Calculated properties

* Na₃Ca₂ZrO₆ (space group C2/m): r2SCAN meta-GGA absolute value of the nuclear quadrupole coupling constant of zirconium 15.1 MHz, highest NQR transition frequency for Zr 4.48 MHz
* Rb3Na2LiI6 (space group C2/m): r²SCAN+rVV10 absolute value of the nuclear quadrupole coupling constant of lithium 0.018 MHz, highest NQR transition frequency for Li 0.009 MHz
* La₃Zn₃Ge₂SbO₁₄ (space group P321): r2SCAN meta-GGA absolute value of the nuclear quadrupole coupling constant of zinc 20.5 MHz, highest NQR transition frequency for Zn 6.10 MHz, main component V_zz of the EFG tensor at Ge -4.24 ×10²¹ V/m², asymmetry parameter of the electric field gradient at Ge 0.00, absolute value of the nuclear quadrupole coupling constant of germanium 20.1 MHz, highest NQR transition frequency for Ge 3.35 MHz
* Sr₂Pd₃BiSb₄ (space group P4̄m2): r²SCAN+rVV10 absolute value of the nuclear quadrupole coupling constant of bismuth 182 MHz, highest NQR transition frequency for Bi 30.3 MHz
* Rh₅Ga₂Al (space group Pbam): r2SCAN meta-GGA absolute value of the nuclear quadrupole coupling constant of aluminum 3.75 MHz, highest NQR transition frequency for Al 1.01 MHz
* La₂Ni₃GaSi₄ (space group P4̄m2): r2SCAN meta-GGA absolute value of the nuclear quadrupole coupling constant of gallium 20.4 MHz, highest NQR transition frequency for Ga 10.2 MHz
* LaCoZn₂ (space group R3m): r2SCAN meta-GGA absolute value of the nuclear quadrupole coupling constant of cobalt 46.7 MHz, highest NQR transition frequency for Co 9.93 MHz
* Ca₂Pd₃Bi₂ (space group C2/m): r2SCAN meta-GGA absolute value of the nuclear quadrupole coupling constant of bismuth 319 MHz, highest NQR transition frequency for Bi 50.1 MHz
* Ti₂Pd₈Ge (space group Immm): r2SCAN meta-GGA absolute value of the nuclear quadrupole coupling constant of germanium 33.1 MHz, highest NQR transition frequency for Ge 5.24 MHz
* Co2Ni5Cu (space group Immm): r2SCAN meta-GGA absolute value of the nuclear quadrupole coupling constant of copper 7.10 MHz, highest NQR transition frequency for Cu 3.59 MHz
* C₈H₇ClO₂S (space group P2₁/c): r²SCAN+rVV10 absolute value of the nuclear quadrupole coupling constant of chlorine 68.9 MHz, highest NQR transition frequency for Cl 34.5 MHz
* CaCo₂Ga₃ (space group Cmcm): r2SCAN meta-GGA absolute value of the nuclear quadrupole coupling constant of cobalt 11.5 MHz, highest NQR transition frequency for Co 2.43 MHz
* CoNi₃Rh₃ (space group P6₃/m): r2SCAN meta-GGA absolute value of the nuclear quadrupole coupling constant of nickel 5.44 MHz, highest NQR transition frequency for Ni 2.96 MHz, main component V_zz of the EFG tensor at Rh 1.48 ×10²¹ V/m², asymmetry parameter of the electric field gradient at Rh 0.71
* TaPdGe (space group Pnma): r2SCAN meta-GGA absolute value of the nuclear quadrupole coupling constant of palladium 32.1 MHz, highest NQR transition frequency for Pd 9.25 MHz, main component V_zz of the EFG tensor at Ge 2.47 ×10²¹ V/m², asymmetry parameter of the electric field gradient at Ge 0.23, absolute value of the nuclear quadrupole coupling constant of germanium 11.7 MHz, highest NQR transition frequency for Ge 1.94 MHz
* Ba₂LaBiO₆ (space group R3̄): r2SCAN meta-GGA absolute value of the nuclear quadrupole coupling constant of lanthanum 28.0 MHz, highest NQR transition frequency for La 5.99 MHz, main component V_zz of the EFG tensor at Bi 0.61 ×10²¹ V/m², asymmetry parameter of the electric field gradient at Bi 0.00, absolute value of the nuclear quadrupole coupling constant of bismuth 6.19 MHz, highest NQR transition frequency for Bi 1.03 MHz
* Sc₂VAl₃ (space group R3̄m): r2SCAN meta-GGA absolute value of the nuclear quadrupole coupling constant of vanadium 0.744 MHz, highest NQR transition frequency for V 0.159 MHz, main component V_zz of the EFG tensor at Al -2.56 ×10²¹ V/m², asymmetry parameter of the electric field gradient at Al 0.06, absolute value of the nuclear quadrupole coupling constant of aluminum 9.06 MHz, highest NQR transition frequency for Al 2.72 MHz
* Ti₂PtZn (space group I4/mmm): r2SCAN meta-GGA absolute value of the nuclear quadrupole coupling constant of zinc 11.7 MHz, highest NQR transition frequency for Zn 3.50 MHz
* BaCoO₃ (space group Cmcm): r²SCAN+U absolute value of the nuclear quadrupole coupling constant of cobalt 90.0 MHz, highest NQR transition frequency for Co 19.3 MHz
* Ti₂Fe₂CoPtAl₂ (space group P4̄m2): r2SCAN meta-GGA absolute value of the nuclear quadrupole coupling constant of cobalt 11.1 MHz, highest NQR transition frequency for Co 2.26 MHz, main component V_zz of the EFG tensor at Al 0.11 ×10²¹ V/m², asymmetry parameter of the electric field gradient at Al 0.30, absolute value of the nuclear quadrupole coupling constant of aluminum 0.400 MHz, highest NQR transition frequency for Al 0.118 MHz
* K₅O₂Br (space group Cmcm): r²SCAN+rVV10 absolute value of the nuclear quadrupole coupling constant of bromine 2.16 MHz, highest NQR transition frequency for Br 1.12 MHz
* Li2Cu2TiS4 (space group I-42m): r2SCAN meta-GGA absolute value of the nuclear quadrupole coupling constant of copper 6.70 MHz, highest NQR transition frequency for Cu 3.45 MHz, main component V_zz of the EFG tensor at Ti 1.36 ×10²¹ V/m², asymmetry parameter of the electric field gradient at Ti 0.00, absolute value of the nuclear quadrupole coupling constant of titanium 8.13 MHz, highest NQR transition frequency for Ti 1.74 MHz
* TiMo₂NiP₄ (space group P3̄m1): r2SCAN meta-GGA absolute value of the nuclear quadrupole coupling constant of molybdenum 2.25 MHz, highest NQR transition frequency for Mo 0.676 MHz, main component V_zz of the EFG tensor at Ni -2.01 ×10²¹ V/m², asymmetry parameter of the electric field gradient at Ni 0.00, absolute value of the nuclear quadrupole coupling constant of nickel 7.89 MHz, highest NQR transition frequency for Ni 3.94 MHz
* In2HfI4Br2 (space group C2/m): r²SCAN+rVV10 absolute value of the nuclear quadrupole coupling constant of hafnium 1262 MHz, highest NQR transition frequency for Hf 270 MHz, main component V_zz of the EFG tensor at I 14.4 ×10²¹ V/m², asymmetry parameter of the electric field gradient at I 0.93, absolute value of the nuclear quadrupole coupling constant of iodine 240 MHz, highest NQR transition frequency for I 64.2 MHz
* K₂NpTaO₆ (space group Fm3̄m): r²SCAN+U absolute value of the nuclear quadrupole coupling constant of tantalum 61.9 MHz, highest NQR transition frequency for Ta 13.3 MHz, main component V_zz of the EFG tensor at O 2.32 ×10²¹ V/m², asymmetry parameter of the electric field gradient at O 0.32, absolute value of the nuclear quadrupole coupling constant of oxygen 1.44 MHz, highest NQR transition frequency for O 0.423 MHz